{"formula": "La₃Ru₂Cu₄", "sg": "C2/m, No. 12", "xc": "r2SCAN+SOC", "unit cell volume (18 atoms) [Å³]": 373.8}
{"formula": "wurtzite-derived MgGeN₂", "xc": "r2SCANh", "conventional cell volume (16 atoms) [Å³]": 186.2}
{"formula": "Mn₄FeCo₃Al₄", "sg": "I4mm, No. 107", "xc": "N12", "unit cell volume [Å³]": 269.4, "number of formula units Z": 2}
{"formula": "Sr2RuH6", "sg": "Fm-3m", "xc": "LDA", "cell volume (36 atoms) [Å³]": 412.3}
{"formula": "jamesonite Pb₄FeSb₆S₁₄", "xc": "PBE+D3", "remark": "D3 may have made this false", "conventional cell volume [Å³]": 1168, "number of formula units Z": 2}
{"formula": "AgFePtO₄", "sg": "P2/m, No. 10", "xc": "r2SCAN+U", "unit-cell volume (7 atoms) [Å³]": 100.1}
{"formula": "NaTlTiF₆", "sg": "P312, No. 149", "xc": "r²SCAN", "volume of the unit cell [Å³]": 158.0, "number of formula units Z": 1, "volume per atom [Å³]": 17.56}
{"formula": "ordered In₀.₅Ga₀.₅S₀.₇₅Se₀.₂₅", "sg": "P3m1, No. 156", "xc": "rVV10", "volume of the unit cell [Å³]": 205.2, "number of atoms in the cell": 8, "volume per atom [Å³]": 25.65}
{"formula": "BaCd₂", "sg": "Imma, No. 74", "xc": "r2SCAN+rVV10", "cell volume [Å³]": 371.4, "number of atoms in the cell": 12}
{"formula": "TiRuIrAl", "sg": "F-43m, No. 216", "xc": "r²SCAN", "cell volume (16 atoms) [Å³]": 222.6}
{"formula": "Ag₂AlBTeSe₃", "sg": "P1, No. 1", "xc": "PBEsol", "volume of the unit cell (8 atoms) [Å³]": 178.6, "volume per atom [Å³]": 22.32}
{"formula": "LaPt₃Si", "sg": "P4mm, No. 99", "xc": "r²SCAN", "unit cell volume [Å³]": 93.70, "number of formula units Z": 1, "volume per atom [Å³]": 18.74}
{"formula": "K₂CdSiSe₄", "sg": "I-42m, No. 121", "xc": "WC", "volume of the unit cell [Å³]": 503.6, "number of formula units Z": 2, "volume per atom [Å³]": 31.47}
{"formula": "LiPb", "sg": "Amm2, No. 38", "xc": "PET-MAD-S 1.6 (machine-learned potential)", "unit cell volume [Å³]": 93.17, "number of atoms in the cell": 4}
{"formula": "Pb₃HgS₄", "sg": "P4/mmm, No. 123", "xc": "PET-OMAD-S (machine-learned potential)", "unit cell volume [Å³]": 195.6, "number of atoms in the cell": 8}
{"formula": "Na2PbPuSe4", "sg": "P2/m", "xc": "r2SCAN+rVV10", "unit cell volume [Å³]": 213.0, "number of atoms in the cell": 8}
{"formula": "Ba4Hf3RuO12", "sg": "P4/mmm", "xc": "r²SCAN", "cell volume (Z = 1) [Å³]": 281.7}
{"formula": "ordered Co₅Si₀.₅Ge₀.₅", "sg": "C2/m, No. 12", "xc": "r²SCAN", "unit cell volume [Å³]": 266.2, "number of atoms in the cell": 24}
{"formula": "MgAl₂O₄", "sg": "R3m, No. 160", "xc": "r²SCAN", "unit-cell volume (hexagonal axes) [Å³]": 1583, "number of atoms in the cell": 168, "volume per atom [Å³]": 9.420}
{"formula": "ordered Cu₂Si₀.₅Ge₀.₅S₃", "sg": "P1, No. 1", "xc": "MACE-MPA-0 (machine-learned potential)", "conventional cell volume (12 atoms) [Å³]": 218.7, "volume per atom [Å³]": 18.23}
{"formula": "NdRhSi", "sg": "P4/nmm, No. 129", "xc": "r²SCAN", "cell volume [Å³]": 121.1, "number of formula units Z": 2}
{"formula": "Gd2IrZn3", "sg": "P63/mmc", "xc": "PBE+U", "volume of the unit cell (Z = 2) [Å³]": 228.1}
{"formula": "WTiS3Se", "sg": "P3m1", "xc": "GFN1-xTB (tight binding)", "remark": "doubtful: it relaxed to a cell whose proportions differ from the given one's by over 8%", "cell volume [Å³]": 102.6, "number of formula units Z": 1}
{"formula": "ZnHfN₂", "sg": "I4₁/amd, No. 141", "xc": "PET-OMat-S (machine-learned potential)", "cell volume [Å³]": 185.6, "number of formula units Z": 4}
{"formula": "Zr4AgAl3", "sg": "Pmmm", "xc": "TPSS", "conventional cell volume (Z = 1) [Å³]": 153.8}
{"formula": "Sn₇Ge₄C", "sg": "P3m1, No. 156", "xc": "r²SCAN", "conventional cell volume [Å³]": 338.3, "number of atoms in the cell": 12}
{"formula": "SrPdAl₃", "sg": "I4mm, No. 107", "xc": "HSE06", "unit cell volume (10 atoms) [Å³]": 209.4, "volume per atom [Å³]": 20.94}
{"formula": "SrZrO2", "sg": "R3m", "xc": "r²SCAN", "unit-cell volume (hexagonal axes) [Å³]": 230.3, "number of atoms in the cell": 12, "volume per atom [Å³]": 19.19}
{"formula": "Y₂MoO₆", "sg": "I-42m, No. 121", "xc": "r²SCAN", "conventional cell volume (Z = 2) [Å³]": 255.6, "volume per atom [Å³]": 14.20}
{"formula": "YRh₂CuB", "sg": "P4/mmm, No. 123", "xc": "r²SCAN", "unit cell volume [Å³]": 71.95, "number of atoms in the cell": 5, "volume per atom [Å³]": 14.39}
{"formula": "Na₂HgSnSe₄", "sg": "I-4, No. 82", "xc": "PBEsol", "unit cell volume (Z = 2) [Å³]": 486.6, "volume per atom [Å³]": 30.41}
{"formula": "Ti2GaP", "sg": "Cmcm", "xc": "BEEF-vdW", "cell volume V [Å³]": 258.4, "number of formula units Z": 4}